compound & symmetry & functional & result \\
\hline
PtZnIn & F-43m & r²SCAN & bare intraband plasma frequency ħω_p 7.98 eV; lowest plasmon frequency 10.03 eV; plasmonic quality factor −ε1/ε2 at 633 nm 2.6; solar energy absorption of an opaque layer 21 %; luminous transmittance of a 10 nm thick film 41 %; mean interband ε″ (800–2500 nm) 27 \\
Fe3Al4 & I4/mmm & r²SCAN & bare intraband plasma frequency ħω_p 3.60 eV; smallest principal Drude plasma energy ħω_p 3.34 eV; lowest plasmon frequency 19.37 eV; solar energy absorption of an opaque layer 50 %; luminous transmittance of a 10 nm thick film 21 %; hyperbolic bandwidth 0.00 eV \\
In7ZnMg4 & P-3m1 & r²SCAN & bare intraband plasma frequency ħω_p 7.20 eV; smallest principal Drude plasma energy ħω_p 5.10 eV; lowest plasmon frequency 11.32 eV; plasmonic quality factor −ε1/ε2 at 633 nm 1.5; solar energy absorption of an opaque layer 15 %; luminous transmittance of a 10 nm thick film 13 % \\
YbNi2B2C & I4/mmm & r²SCAN & bare intraband plasma frequency ħω_p 3.14 eV; smallest principal Drude plasma energy ħω_p 3.07 eV; lowest plasmon frequency 18.93 eV; plasmonic quality factor −ε1/ε2 at 633 nm 0.11; solar energy absorption of an opaque layer 42 %; luminous transmittance of a 10 nm thick film 26 % \\
AgPdSc & Cmcm & r²SCAN & bare intraband plasma frequency ħω_p 3.77 eV; smallest principal Drude plasma energy ħω_p 3.32 eV; lowest plasmon frequency 10.75 eV; solar energy absorption of an opaque layer 46 %; luminous transmittance of a 10 nm thick film 30 %; hyperbolic bandwidth 0.00 eV \\
AuPd2Sr2 & Immm & r²SCAN & bare intraband plasma frequency ħω_p 4.14 eV; smallest principal Drude plasma energy ħω_p 3.50 eV; lowest plasmon frequency 6.95 eV; plasmonic quality factor −ε1/ε2 at 633 nm 0.25; solar energy absorption of an opaque layer 49 %; luminous transmittance of a 10 nm thick film 43 % \\
ZnPdZr & P-62m & r²SCAN & bare intraband plasma frequency ħω_p 3.42 eV; smallest principal Drude plasma energy ħω_p 2.73 eV; lowest plasmon frequency 13.28 eV; plasmonic quality factor −ε1/ε2 at 633 nm 0.05; solar energy absorption of an opaque layer 41 %; luminous transmittance of a 10 nm thick film 21 % \\
Ag2Sr3 & P4/mbm & r²SCAN & bare intraband plasma frequency ħω_p 2.64 eV; smallest principal Drude plasma energy ħω_p 2.51 eV; lowest plasmon frequency 4.27 eV; width of the transparent region above the plasmon frequency 0.00 eV; plasmonic quality factor −ε1/ε2 at 633 nm 1.0; solar energy absorption of an opaque layer 32 % \\
ZrRhAl & P-62m & r²SCAN & bare intraband plasma frequency ħω_p 3.42 eV; smallest principal Drude plasma energy ħω_p 2.53 eV; lowest plasmon frequency 16.72 eV; solar energy absorption of an opaque layer 44 %; luminous transmittance of a 10 nm thick film 17 %; hyperbolic bandwidth 0.00 eV \\
GaPd8 & I4/mmm & r²SCAN & bare intraband plasma frequency ħω_p 5.56 eV; smallest principal Drude plasma energy ħω_p 5.39 eV; plasmonic quality factor −ε1/ε2 at 633 nm 0.62; solar energy absorption of an opaque layer 29 %; luminous transmittance of a 10 nm thick film 25 %; hyperbolic bandwidth 0.00 eV \\
Sn3Ga3Y2 & Pmmm & r²SCAN & bare intraband plasma frequency ħω_p 5.90 eV; smallest principal Drude plasma energy ħω_p 4.88 eV; lowest plasmon frequency 13.94 eV; plasmonic quality factor −ε1/ε2 at 633 nm 0.60; solar energy absorption of an opaque layer 26 %; luminous transmittance of a 10 nm thick film 14 % \\
Zn2NbHf & P4/mmm & r²SCAN & bare intraband plasma frequency ħω_p 4.84 eV; smallest principal Drude plasma energy ħω_p 3.70 eV; lowest plasmon frequency 16.36 eV; solar energy absorption of an opaque layer 43 %; luminous transmittance of a 10 nm thick film 28 %; hyperbolic bandwidth 0.00 eV \\
SrRh2Al2 & P4/nmm & r²SCAN & bare intraband plasma frequency ħω_p 3.54 eV; smallest principal Drude plasma energy ħω_p 2.30 eV; lowest plasmon frequency 13.70 eV; plasmonic quality factor −ε1/ε2 at 633 nm 0.42; solar energy absorption of an opaque layer 37 %; luminous transmittance of a 10 nm thick film 27 % \\
SnInCa2 & P4/mmm & r²SCAN & bare intraband plasma frequency ħω_p 5.99 eV; smallest principal Drude plasma energy ħω_p 5.68 eV; lowest plasmon frequency 11.65 eV; plasmonic quality factor −ε1/ε2 at 633 nm 1.1; solar energy absorption of an opaque layer 30 %; luminous transmittance of a 10 nm thick film 43 % \\
Fe5Ge & P-3m1 & r²SCAN & bare intraband plasma frequency ħω_p 5.20 eV; smallest principal Drude plasma energy ħω_p 4.47 eV; lowest plasmon frequency 17.13 eV; plasmonic quality factor −ε1/ε2 at 633 nm 0.33; solar energy absorption of an opaque layer 39 %; luminous transmittance of a 10 nm thick film 29 % \\
Zn8Ag3Y3 & Immm & r²SCAN & bare intraband plasma frequency ħω_p 3.88 eV; smallest principal Drude plasma energy ħω_p 3.13 eV; lowest plasmon frequency 11.95 eV; plasmonic quality factor −ε1/ε2 at 633 nm 0.70; solar energy absorption of an opaque layer 32 %; luminous transmittance of a 10 nm thick film 28 % \\